When NbTaSi3C5 (space group P3m1) is calculated with DFT (r2SCAN), the E_form is 0.0 eV/atom.
When CuPt3Au3In3 (space group P3m1) is calculated with PET-OMat-S (machine-learned potential), the E_form is -0.2 eV/atom.
We ran DFT (r2SCAN) on Ga2Zn3Rh2 (space group C2/m) and found that its E_form is -0.4 eV/atom.
When A15 Mo3Al (space group Pm-3n) is calculated with DFT (r2SCAN), the E_form is -0.3 eV/atom.